DFT results

OFR2 predicts that Mg2Zn3SSe4 [R3m] has a unit cell volume (hexagonal axes) of 688.1 Å³, a number of atoms in the cell of 30 and a volume per atom of 22.94 Å³.
r²SCAN predicts that tetragonal TiMoC [I-4m2] has a unit cell volume (Z = 4) of 154.9 Å³.
MACE-MPA-0 (machine-learned potential) gives rhombohedral Zn3CdS2Se2 [R-3m] a unit cell volume (hexagonal axes) of 455.6 Å³, a number of formula units Z of 3 and a volume per atom of 18.99 Å³.
PET-OMat-S (machine-learned potential) predicts that trigonal Sn2Ge5Si [P3m1] has a unit cell volume of 212.2 Å³, a number of formula units Z of 1 and a volume per atom of 26.53 Å³.
r²SCAN gives tetragonal TiAl2Si [I-4m2] a unit cell volume (Z = 2) of 116.9 Å³ and a volume per atom of 14.62 Å³.
r²SCAN gives HfZr2Cu [P4/mmm] a unit cell volume (4 atoms) of 79.94 Å³.
PET-OMAD-S (machine-learned potential) gives PbHg3S2Se2 [Fmm2] a unit cell volume (Z = 4) of 929.8 Å³ and a volume per atom of 29.06 Å³.
PET-OMAD-S (machine-learned potential) predicts that tetragonal NaLiSe [P4/nmm] has a unit cell volume of 118.4 Å³ and a number of atoms in the cell of 6.
r²SCAN gives tetragonal Tl2YbCl4 [I4/mmm] a unit cell volume (14 atoms) of 450.1 Å³ and a volume per atom of 32.15 Å³.
r2SCAN+rVV10 predicts that orthorhombic BaLaGa [Cmcm] has a unit cell volume (12 atoms) of 462.4 Å³.
PBEsol gives cubic BeTiIrGa [F-43m] a unit cell volume of 210.0 Å³ and a number of atoms in the cell of 16.
r2SCAN+SOC predicts that tetragonal MoCuAl [P4/nmm] has a unit cell volume (6 atoms) of 84.17 Å³.